First-principles data

- trigonal Nb4Ca2Ba3O15 in P3m1, No. 156: PBEsol cell volume (Z = 1) 326.2 Å³
- Rh5PdSn3 in P63/mcm: r2SCAN cell volume (18 atoms) 287.3 Å³
- orthorhombic Al3Cu2NiHfY2 in Amm2, No. 38: HSE06 cell volume 323.6 Å³, number of formula units Z 2
- monoclinic Li3Ni7 in C2/m, No. 12: PBEsol cell volume (20 atoms) 210.1 Å³
- cubic ZrBa6O8 in Fm-3m, No. 225: PBEsol cell volume 1215 Å³, number of atoms in the cell 60
- Mo2Te3Se in Cmce: r2SCAN+rVV10 cell volume (48 atoms) 1177 Å³, volume per atom 24.52 Å³
- LuAgZnP2 in P3m1: SevenNet-0+D3(BJ) (machine-learned potential) cell volume (5 atoms) 91.64 Å³
- tetragonal AlCuCs2I6 in P4/mmm, No. 123: PBE cell volume 391.7 Å³, number of formula units Z 1
- rhombohedral Al4In3As7 in R3m, No. 160: HSE06 cell volume (hexagonal axes, Z = 3) 1059 Å³, volume per atom 25.20 Å³
- orthorhombic Hf4BN2 in Cmcm, No. 63: r2SCAN cell volume 380.5 Å³, number of atoms in the cell 28
- Sc2S2Se in Immm: HSE06 cell volume (Z = 2) 228.3 Å³
- Pb2HgSn2S5 in R-3m: LDA cell volume (hexagonal axes) 689.4 Å³, number of atoms in the cell 30, volume per atom 22.98 Å³
- rhombohedral GaAuS2 in R-3m, No. 166: MACE-MPA-0 (machine-learned potential) cell volume (hexagonal axes, 12 atoms) 249.4 Å³
- monoclinic CdAsBr in P21/m, No. 11: r2SCAN+D3(BJ) cell volume 174.3 Å³, number of atoms in the cell 6
- tetragonal In4C2SSe in I-4, No. 82: MS2 cell volume 339.5 Å³, number of formula units Z 2
- K2NaOI in P4/mmm: r2SCAN+rVV10 cell volume (5 atoms) 131.4 Å³, volume per atom 26.28 Å³
- orthorhombic AuHgSBr in Pnma, No. 62: r2SCAN+rVV10 cell volume (Z = 4) 457.6 Å³, volume per atom 28.60 Å³
- Y3CoSi4 in P-62c: r2SCAN cell volume 325.9 Å³, number of atoms in the cell 16, volume per atom 20.37 Å³
- VLuO3 perovskite: PBEsol cell volume 213.6 Å³, number of formula units Z 4
- RbPbGeO3F in P-6m2: HSE06 cell volume (7 atoms) 143.2 Å³
- Zr3SSe3Te2 in P3m1: r2SCAN+rVV10 cell volume (9 atoms) 242.1 Å³
- tetragonal PbSnLi2I6 in P4/mmm, No. 123: PBE cell volume (10 atoms) 502.0 Å³
- tetragonal SnCdNa2Se4 in I-42m, No. 121: r2SCAN+rVV10 cell volume 481.0 Å³, number of atoms in the cell 16
- C15 V2Ta: r2SCAN+SOC cell volume 357.1 Å³, number of atoms in the cell 24